Computed values

Crystal & Space group & Method & Mean distance from the Co site to its 4 nearest neighbours [Å] \\
\hline
CoSnBiSb & Pm & DFT (PBEsol) & 2.496 \\